Calculated properties

| compound | symmetry | system | functional | remark | result | lab value |
|---|---|---|---|---|---|---|
| LaSn₂Se₄ | Cmcm | - | r²SCAN+rVV10 | - | electron occupation of the 5d subshell per lanthanum atom 1.8; electron occupation of the 4f subshell per lanthanum atom 0.2; E_F-referenced center of mass of the occupied La 4f partial DOS -1.91 eV; electron occupation of the 5s subshell per tin atom 1.7; E_F-referenced center of mass of the occupied Sn 5s partial DOS -6.06 eV; electron occupation of the 5p subshell per tin atom 1.8 | - |
| Na₂Si₂O₅ (sodium disilicate) | P2₁/c | - | r²SCAN shifted to the HSE06 gap | - | zero-frequency electronic refractive index 1.49; high-frequency dielectric constant 2.22; real part of the complex refractive index at 589 nm 1.50; optical anisotropy Δn in the long-wavelength limit 0.021; birefringence value (Δn) at λ = 589 nm 0.022; Abbe number V_d 73 | refractive index = 1.515 (monoclinic, at 589 nm, greatest principal value) |
| La₃AuIn₂ | P4/mmm | - | vdW-DF2 | - | formation energy from the elements -0.62 eV/atom | - |
| TlGd(PO₄)₂ | I4̄m2 | - | r2SCAN | - | effective density of states in the valence band at 300 K 2.2e+20 cm^-3; spacing between the uppermost valence band and the next one of like spin 0.05 eV; energy spacing ΔE between the α- and β-spin valence-band tops 0.01 eV | - |
| ScInTe₃ | C2/m | - | HSE06 | - | theoretical VBM–CBM gap 0.85 eV | - |
| AgSn₂ | Fm3̄m | (111) biaxial strain, ε_∥ = +1.6%, ε_⊥ = 0 | vdW-DF | without LO-TO splitting | ω_max(Γ) 95 cm^-1 | - |
| Rb₂CaThSe₄ | P2/m | - | r²SCAN+rVV10 | - | elastic tensor component C46 8.3 GPa | - |
| Fe₂MnAl | I4mm | - | PBEsol | - | electronic mean free path λ at T = 300 K weighted by contribution to the current 1.0 nm; current spin polarisation magnitude abs(P) 0.0 % | - |
| CsKAuBi | Ama2 | - | PET-OMAD-S (machine-learned potential) | - | volume per atom 38.4 Å³ per atom | - |
| Sc₃Zr₂N₄ | R3̄m | - | r2SCAN | - | lightness (L*) 82; redness (a*) -5; colour coordinate b* 25; chroma C* 25 | - |
| W2Nb3Ni | Pmmm | on the lattice of W2Mo3Ni | optB88-vdW | - | N(E) within ~0.2 eV of E_F 0.864 states/eV per atom | - |
| Y2CuSn2 | C2/m | - | r2SCAN | - | magnetisation μ_0M 0.050 T; P(E_F) -16 % | - |
| Fr₃Y(AsO₄)₂ | P3̄m1 | - | r2SCAN | - | principal EFG component V_zz at the Y site 4.60 ×10²¹ V/m²; quadrupole asymmetry parameter for yttrium 0.00; principal EFG component V_zz at the As site -4.75 ×10²¹ V/m²; quadrupole asymmetry parameter for arsenic 0.00; absolute value of eQV_zz/h at the arsenic nucleus 35.7 MHz; maximum arsenic nuclear quadrupole resonance (NQR) frequency 17.8 MHz | - |
| RbVOBr₄ | C2 | - | HSE06 | - | theoretical smallest valence-to-conduction band separation at the same k-point 1.97 eV; theoretical E_g (with SOC) 1.92 eV | - |
| interstitial O at the Si₀.₅Ge₀.₅/Si(110) interface | - | 0.6×10¹⁴ atoms/cm² | r2SCAN | the alloy is an ordered stand-in | energy change on moving the impurity from bulk silicon to the interface -0.20 eV; segregation energy E_seg from the Si₀.₅Ge₀.₅ interior 0.02 eV; change in ΔE_v and ΔE_c (Si₀.₅Ge₀.₅ − Si) 0.00 eV | - |
| P63/mmc Lu(10-10) on P4mm BaTiO3(100) | - | - | r²SCAN+rVV10 | - | minimum distance across the interface d_min 2.14 Å; interfacial dipole energy -0.53 eV | - |
| FrGdZnS3 | Cmcm | - | r²SCAN+rVV10 | - | magnetization M 0.00 μB/atom | - |
| TiFe₄In | F4̄3m | under biaxial strain of +0.8% in the (111) plane | LDA | doubtful | theoretical VBM–CBM gap 0.00 eV | - |
| SiS₂ (silicon disulfide) | P2₁/c | Al substitutional on Si | DD-RSH-CAM | further charges may be stable | (0/-1) CTL above the VBM 1.18 eV; (0/-1) CTL below the CBM 3.77 eV | - |
| Pd₂BiTe₃ | P3̄m1 | Mo substitutional on Bi, 1 in every 6 substituted | PBEsol+DMFT | - | max. long-lived d moment (PM state) 1.484 μB; instantaneous d-shell moment (maximum over sites) 2.282 μB | - |
| MgCo₂V₂O₈ | C2/m | Ge substitutional on vanadium, 1 in every 4 substituted | r²SCAN+rVV10 | - | total magnetic moment per cell 13 μB; largest atomic spin magnetic moment 2.825 μB | - |
| NaAgBi2S4 | I-4m2 | - | r2SCAN | - | volume per atom 22.9 Å³ per atom | - |
| DyCo₃B₂ | P6/mmm | - | r2SCAN | - | average on-site IFC (Dy) 151 N/m; average on-site IFC (Co) 222 N/m; average on-site IFC (B) 171 N/m | - |
| rhombohedral potassium niobate | R3m | - | r2SCAN | - | largest piezoelectric energy harvesting (PEH) figure of merit 136 GPa | - |
| Ca₂CdSbP | Cmc2₁ | - | r²SCAN+rVV10 | - | average Ca Bader charge 1.42 e; average Cd Bader charge 0.18 e; average Sb Bader charge -1.36 e; average P Bader charge -1.66 e | - |
| CeGdO2S | P3m1 | - | r2SCAN | - | m(Ce) -0.90 μB; m(Gd) 6.86 μB | - |
| Si3As2 | P63/mmc | start: HSE06 | G0W0@HSE06 | - | minimum direct G0W0 band gap (HSE06 starting point) 2.12 eV; smallest vertical gap relative to the band gap E_g, both from HSE06-based G₀W₀ 0.00 eV | - |
| Na₃PtSb₂ | Immm | - | r²SCAN+rVV10 | - | R at λ = 450 nm 39 %; R at λ = 550 nm 37 %; R at λ = 633 nm 33 %; R at λ = 650 nm 33 % | - |
| Li₂InVF₆ | P1 | - | r²SCAN+U | - | m*_DOS (electrons) 12 m_e; N_c at 300 K 9.9e+20 cm^-3; energy distance to the next-lowest conduction band with the same spin orientation 1.56 eV; energy separation to the opposite-spin conduction band minimum 1.24 eV; hole eff. mass 8.0 m_e; hole density-of-states effective mass 6.6 m_e | - |
| RhGeRuO6 | P42nm | - | r2SCAN | - | elastic tensor component C11 332 GPa; elastic tensor component C12 234 GPa; elastic tensor component C13 176 GPa; elastic tensor component C33 553 GPa; elastic tensor component C44 126 GPa; elastic tensor component C66 236 GPa | - |
| CsNd₂CuSe₄ | Cmcm | - | r²SCAN+rVV10 | - | compression modulus 48 GPa | - |
| Sc₂O₂Se | P6₃/mmc | - | r2SCAN | - | m*_DOS (electrons) 1.3 m_e; N_c at 300 K 3.6e+19 cm^-3; CB1–CB2 separation 0.22 eV; hole eff. mass 0.77 m_e; hole density-of-states effective mass 1.6 m_e; effective density of states in the valence band at 300 K 5.1e+19 cm^-3 | - |